Calculated properties

orthorhombic NaBiF4 (sodium bismuth fluoride) (Pmmn, no. 59) by HSE -> volume of the conventional unit cell (12 atoms) 183.6 Å³
orthorhombic CdSnAs2 (cadmium tin arsenide) (Amm2, no. 38) by r²SCAN -> volume of the conventional unit cell (Z = 8) 918.8 Å³
tetragonal Ru2LaP2 (I4/mmm, no. 139) by PET-MAD-S 1.6 (machine-learned potential) -> volume of the conventional unit cell 180.9 Å³, number of formula units Z 2
Na2SiMoN4 (I-4) by GGA-PBEsol -> volume of the conventional unit cell 216.3 Å³, number of atoms in the cell 16, volume per atom 13.52 Å³
V3Pd5 (Pbam) by r²SCAN -> volume of the conventional unit cell 233.9 Å³, number of formula units Z 2
In (I4/mmm) by DFT-LDA -> volume of the conventional unit cell 49.81 Å³, number of atoms in the cell 2
tetragonal PtCaSi (P4/nmm, no. 129) by r²SCAN -> volume of the conventional unit cell (Z = 2) 122.8 Å³
triclinic Bi2ZnTiO6 (bismuth zinc titanate) (P1, no. 1) by r2SCAN+D4 -> volume of the conventional unit cell (Z = 1) 149.4 Å³
tetragonal BiNi9Ta2 (I4/mmm, no. 139) by r²SCAN -> volume of the conventional unit cell 301.9 Å³, number of atoms in the cell 24
NaLiBa2F6 (P4/mbm) by r²SCAN -> volume of the conventional unit cell (20 atoms) 278.4 Å³
monoclinic Nb2TiZnO8 (C2/c, no. 15) by r2SCAN+rVV10 -> volume of the conventional unit cell (48 atoms) 525.1 Å³
Ni3ZnO7 (R-3) by GGA-PBEsol -> volume of the conventional unit cell (hexagonal axes, 66 atoms) 661.9 Å³, volume per atom 10.03 Å³
V2Ta3Si4 (P21/c) by r²SCAN -> volume of the conventional unit cell (Z = 2) 259.8 Å³
tetragonal AgLaOSe (P4/nmm, no. 129) by r2SCAN+rVV10 -> volume of the conventional unit cell (8 atoms) 157.6 Å³
tetragonal Mg2K3F7 (I4/mmm, no. 139) by GGA-PBEsol -> volume of the conventional unit cell (24 atoms) 332.6 Å³, volume per atom 13.86 Å³
orthorhombic Bi2BaS4 (Cmcm, no. 63) by GGA-PBEsol -> volume of the conventional unit cell 748.3 Å³, number of formula units Z 4
tetragonal SnCd5Cs2Se8 (P-42m, no. 111) by r2SCAN+rVV10 -> volume of the conventional unit cell 492.6 Å³, number of atoms in the cell 16, volume per atom 30.79 Å³
trigonal SrSiP2 (P3m1, no. 156) by DFT-LDA -> volume of the conventional unit cell (Z = 1) 100.9 Å³
CdMn2O3 (Immm) by r2SCAN+U -> volume of the conventional unit cell (Z = 2) 140.4 Å³
monoclinic Nb4S3Se2Te3 (Pm, no. 6) by PBE+D3(BJ) -> volume of the conventional unit cell 259.8 Å³, number of formula units Z 1, volume per atom 21.65 Å³
HfOBr (P4/nmm) by r2SCAN+rVV10 -> volume of the conventional unit cell (6 atoms) 109.7 Å³
tetragonal MnBa2Se2F2 (P-4m2, no. 115) by r²SCAN -> volume of the conventional unit cell 168.7 Å³, number of atoms in the cell 7
tetragonal AlIr2Ta2Sb (I-42d, no. 122) by r²SCAN -> volume of the conventional unit cell 455.2 Å³, number of atoms in the cell 24, volume per atom 18.97 Å³
orthorhombic Zn10PdNi (Imm2, no. 44) by r²SCAN -> volume of the conventional unit cell (Z = 2) 323.7 Å³
Sc2GaP3 (P-6m2) by PET-OMat-S (machine-learned potential) -> volume of the conventional unit cell (Z = 1) 111.6 Å³, volume per atom 18.59 Å³
trigonal SiC (silicon carbide) (P3m1, no. 156) by r2SCAN+D3(BJ)-ATM -> volume of the conventional unit cell (10 atoms) 102.6 Å³
orthorhombic Pb3SiC (Ima2, no. 46) by PET-OMAD-S (machine-learned potential) -> volume of the conventional unit cell 453.7 Å³, number of atoms in the cell 20, volume per atom 22.68 Å³
trigonal Zr3CaBa2O9 (P-3m1, no. 164) by SevenNet-0 (machine-learned potential) -> volume of the conventional unit cell (Z = 1) 226.2 Å³, volume per atom 15.08 Å³
Cs3RbNi2Bi4 (Amm2) by r²SCAN -> volume of the conventional unit cell 777.0 Å³, number of formula units Z 2
AgZr4InC2 (P-6m2) by r2SCAN+rVV10 -> volume of the conventional unit cell (8 atoms) 141.9 Å³
tetragonal RhLaSr2Ba (P4/mmm, no. 123) by r²SCAN -> volume of the conventional unit cell (5 atoms) 213.4 Å³
Yb (Fm-3m) by revTPSS -> volume of the conventional unit cell (4 atoms) 128.2 Å³, volume per atom 32.04 Å³